With r2SCAN+rVV10, we obtain for Ti0.78Zr0.22O2 glass (remark: a learned potential made the glass) a phonon entropy Sph (T = 300 K) of 2.08 k_B per atom and a zero-point energy of 73.4 meV atom⁻¹.
Calculations on Hf0.53Al0.34Sr0.13OxNy glass (N/(N+O) = 0.46) with r2SCAN+rVV10 (remark: a learned potential made the glass) yield a phonon entropy Sph (T = 300 K) of 2.32 k_B per atom and a zero-point energy of 73.2 meV atom⁻¹.
With r2SCAN+rVV10, we obtain for As28Ge30Se30Si12 glass (remark: a learned potential made the glass) a phonon entropy Sph (T = 300 K) of 4.35 k_B per atom and a zero-point energy of 32.1 meV atom⁻¹.
Calculations on amorphous Ta71Ti23Ba6 oxide with r2SCAN+rVV10 (remark: a learned potential made the glass) yield a phonon entropy Sph (T = 300 K) of 2.45 k_B per atom and a zero-point energy of 71.3 meV atom⁻¹.
Calculations on Ge29S22Sb12Se37 glass with r2SCAN+rVV10 (remark: a learned potential made the glass) yield a phonon entropy Sph (T = 300 K) of 4.61 k_B per atom and a zero-point energy of 30.3 meV atom⁻¹.
With r²SCAN, we obtain for non-crystalline B20Co75Ti5 (remark: a learned potential made the glass) a phonon entropy Sph (T = 300 K) of 3.05 k_B per atom and a zero-point energy of 48.3 meV atom⁻¹.
Calculations on amorphous Ge21Sb13Te66 with r2SCAN+rVV10 (remark: a learned potential made the glass) yield a phonon entropy Sph (T = 300 K) of 5.85 k_B per atom and a zero-point energy of 18.8 meV atom⁻¹.
With r2SCAN+rVV10, we obtain for Si0.82Al0.18OxNy glass (N/(N+O) = 0.67) (remark: a learned potential made the glass) a phonon entropy Sph (T = 300 K) of 1.31 k_B per atom and a zero-point energy of 107 meV atom⁻¹.
Calculations on Se52Si21Te27 glass with r2SCAN+rVV10 (remark: a learned potential made the glass) yield a phonon entropy Sph (T = 300 K) of 4.87 k_B per atom and a zero-point energy of 31.6 meV atom⁻¹.
With r2SCAN+rVV10, we obtain for Si0.5B0.22Zn0.18Al0.1O1.66 glass (remark: a learned potential made the glass; the cells have voids) a phonon entropy Sph (T = 300 K) of 1.86 k_B per atom and a zero-point energy of 102 meV atom⁻¹.
With r2SCAN+rVV10, we obtain for Zr0.51Si0.49OxNy glass (N/(N+O) = 0.33) (remark: a learned potential made the glass) a phonon entropy Sph (T = 300 K) of 1.88 k_B per atom and a zero-point energy of 87.5 meV atom⁻¹.
Calculations on C51H29O5Si15 glass (2.197 g/cm3) with r2SCAN+rVV10 (remark: a learned potential made the glass) yield a phonon entropy Sph (T = 300 K) of 0.892 k_B per atom and a zero-point energy of 184 meV atom⁻¹.
Calculations on As30Ge26Te44 glass with r2SCAN+rVV10 (remark: a learned potential made the glass) yield a phonon entropy Sph (T = 300 K) of 5.26 k_B per atom and a zero-point energy of 23.3 meV atom⁻¹.
Calculations on Al0.62Hf0.38O1.69 glass with r2SCAN+rVV10 (remark: a learned potential made the glass) yield a phonon entropy Sph (T = 300 K) of 1.91 k_B per atom and a zero-point energy of 81.5 meV atom⁻¹.
Calculations on Ge8Se65Te27 glass with r2SCAN+rVV10 (remark: a learned potential made the glass) yield a phonon entropy Sph (T = 300 K) of 5.47 k_B per atom and a zero-point energy of 22.8 meV atom⁻¹.
Calculations on Si0.5Al0.35Sr0.15OxNy glass (N/(N+O) = 0.11) with r2SCAN+rVV10 (remark: a learned potential made the glass) yield a phonon entropy Sph (T = 300 K) of 1.82 k_B per atom and a zero-point energy of 94.3 meV atom⁻¹.
With r2SCAN+rVV10, we obtain for C0.34Si0.29H0.19N0.18 glass (2.584 g/cm3) (remark: a learned potential made the glass) a phonon entropy Sph (T = 300 K) of 0.992 k_B per atom and a zero-point energy of 152 meV atom⁻¹.
Calculations on N13W72Y15 glass with r²SCAN (remark: a learned potential made the glass; the alloy has partly unmixed) yield a phonon entropy Sph (T = 300 K) of 4.16 k_B per atom and a zero-point energy of 33.6 meV atom⁻¹.
With r2SCAN+rVV10, we obtain for In0.57Mg0.3Al0.13O1.35 glass (remark: a learned potential made the glass) a phonon entropy Sph (T = 300 K) of 2.37 k_B per atom and a zero-point energy of 67.1 meV atom⁻¹.
With r2SCAN+rVV10, we obtain for Hf0.76Ta0.17Zr0.07O2.085 glass (remark: a learned potential made the glass) a phonon entropy Sph (T = 300 K) of 2.42 k_B per atom and a zero-point energy of 68.7 meV atom⁻¹.
Calculations on Al0.51Si0.25Zr0.24O1.745 glass with r2SCAN+rVV10 (remark: a learned potential made the glass) yield a phonon entropy Sph (T = 300 K) of 1.79 k_B per atom and a zero-point energy of 88.8 meV atom⁻¹.
Calculations on C0.62Si0.38 glass (2.324 g/cm3) with r2SCAN+rVV10 (remark: a learned potential made the glass) yield a phonon entropy Sph (T = 300 K) of 1.29 k_B per atom and a zero-point energy of 110 meV atom⁻¹.
With r2SCAN+rVV10, we obtain for Ge12Si30Te58 glass (remark: a learned potential made the glass) a phonon entropy Sph (T = 300 K) of 4.85 k_B per atom and a zero-point energy of 31.0 meV atom⁻¹.
With r²SCAN, we obtain for non-crystalline P15Pt35Zr50 (remark: a learned potential made the glass) a phonon entropy Sph (T = 300 K) of 4.49 k_B per atom and a zero-point energy of 28.5 meV atom⁻¹.